Calculated properties

At the r2SCAN level, Au₂Fe [I4/mmm, tetragonal] shows an average volume per atom of 16 Å³ per atom.